Simulation summary

MACE-MPA-0 (machine-learned potential) gives rutile (TiO2) a unit cell volume (6 atoms) of 64.08 Å³.
PBE+U predicts that GdReB4 (Pbam) has a unit cell volume of 254.2 Å³ and a number of formula units Z of 4.
LDA gives hexagonal K3Sb a unit cell volume of 312.3 Å³ and a number of formula units Z of 2.
r2SCAN predicts that K2LiCuF6 (Fm-3m) has a unit cell volume (40 atoms) of 492.8 Å³.
PBEsol predicts that TaPt (P4/nmm) has a unit cell volume of 65.73 Å³ and a number of atoms in the cell of 4.
r2SCAN+rVV10 predicts that Rb2AgErCl6 (Fm-3m) has a unit cell volume of 1156 Å³ and a number of atoms in the cell of 40.
r2SCAN+rVV10 gives Rb2AgTaS4 (Fddd) a unit cell volume (64 atoms) of 1859 Å³.
PBEsol gives In3Ga3Sb2P4 (Cm) a unit cell volume of 604.6 Å³ and a number of formula units Z of 2.
r2SCAN+rVV10 predicts that Li5O2(O2) (C2/m) has a unit cell volume (Z = 4) of 320.8 Å³ and a volume per atom of 8.910 Å³.
PBEsol gives Ta2VMn (P4/mmm) a unit cell volume (4 atoms) of 58.32 Å³.
optB86b-vdW gives zinc-blende GaSb (F-43m) a unit cell volume of 234.2 Å³, a number of formula units Z of 4 and a volume per atom of 29.27 Å³.
r2SCAN gives VNi6Al (P4/mmm) a unit cell volume of 86.96 Å³ and a number of formula units Z of 1.
PBEsol gives SnSi5Ge6 (C2) a unit cell volume (Z = 2) of 535.1 Å³ and a volume per atom of 22.29 Å³.
r2SCAN predicts that Mg4TaN4 (R-3m) has a unit cell volume (hexagonal axes, 27 atoms) of 356.4 Å³ and a volume per atom of 13.20 Å³.
r2SCAN gives RaO (P6_3/mmc) a unit cell volume of 90.68 Å³ and a number of atoms in the cell of 4.
HSE06 predicts that Sr7Ag8In(AsO4)8 (P1) has a unit cell volume (56 atoms) of 823.2 Å³.
r2SCAN+U predicts that scheelite-type YVO4 has a unit cell volume of 283.2 Å³ and a number of formula units Z of 4.
PET-OMat-S+D3(BJ) (machine-learned potential) gives HfSnS4 (P3m1) a unit cell volume of 133.4 Å³ and a number of formula units Z of 1.
PBEsol predicts that BaSr3Ir2O8 (Amm2) has a unit cell volume of 392.8 Å³ and a number of atoms in the cell of 28.
r2SCAN+rVV10 gives RhBr3 (C2/m) a unit cell volume (16 atoms) of 413.6 Å³.
SevenNet-l3i5 (machine-learned potential) gives TiPtO4 (I4_1md) a unit cell volume (24 atoms) of 267.4 Å³.
r2SCAN gives ZrMnFePt5 (P4/mmm) a unit cell volume (Z = 1) of 122.5 Å³.
r2SCAN gives Ag7Ni3 (C2/m) a unit cell volume of 303.8 Å³ and a number of atoms in the cell of 20.
rVV10 predicts that L12 NbZn3 (Pm-3m) has a unit cell volume of 61.90 Å³ and a number of formula units Z of 1.
r2SCAN+U predicts that LiCuVF7 (C2) has a unit cell volume (40 atoms) of 449.6 Å³.
PBEsol gives Sm2Mg5Ni2Cd (C2/m) a unit cell volume (40 atoms) of 833.6 Å³ and a volume per atom of 20.84 Å³.
r2SCAN predicts that Co2Pt3 (R-3m) has a unit cell volume (hexagonal axes, 15 atoms) of 207.8 Å³ and a volume per atom of 13.85 Å³.
r2SCAN predicts that LiMgIrSn (F-43m) has a unit cell volume of 259.0 Å³, a number of atoms in the cell of 16 and a volume per atom of 16.19 Å³.
SevenNet-0 (machine-learned potential) predicts that NdSCl (P4/nmm) has a unit cell volume (Z = 2) of 136.1 Å³.
LDA predicts that TaTiC2 (P4/mmm) has a unit cell volume (Z = 1) of 41.03 Å³.
r2SCAN predicts that Fe3GeSi2 (P6/mmm) has a unit cell volume of 81.06 Å³ and a number of atoms in the cell of 6.
r2SCAN predicts that Nd2Dy4O9 (Cm) has a unit cell volume (30 atoms) of 432.6 Å³ and a volume per atom of 14.42 Å³.